Simulation summary

According to r2SCAN+U, ZrV2O6 (P21/c) has a net spin moment of 0.22 μB per atom.

According to GFN1-xTB (tight binding), Ge5Sn3 (P-4m2) has an atomic volume of 27.5 Å3/atom.

At the r2SCAN+rVV10 with HSE06 band edges level, substitutional niobium on the molybdenum site in W2MoSe6 (P-6m2) shows a (0/1-) defect level above the top of the valence band of 0.11 eV and a (0/1-) defect level below the bottom of the conduction band of 1.42 eV.

At the DFT-r2SCAN level, ErPdGa2 (Cmcm) shows a G of 56.5 GPa, an E-modulus of 145 GPa, a Poisson ratio (ν) of 0.28, a ρ of 9.57 g/cc, a bulk modulus (K) of 111 GPa and a universal elastic anisotropy (AU) of 0.52.